Computed values

[r²SCAN] Al1 Au2 Cu1 Zn1 in P2₁/m, #11: copper electric field gradient (Vzz) = -0.42 ×10²¹ V/m², Cu quadrupolar asymmetry parameter ηQ = 0.41, size of the Cu NMR quadrupolar coupling CQ = 2.22 MHz, highest-frequency Cu NQR line = 1.14 MHz, zinc electric field gradient (Vzz) = 4.46 ×10²¹ V/m², Zn quadrupolar asymmetry parameter ηQ = 0.26
[r²SCAN] Au2Pb in Fd-3m: lead electric field gradient (Vzz) = 0.00 ×10²¹ V/m²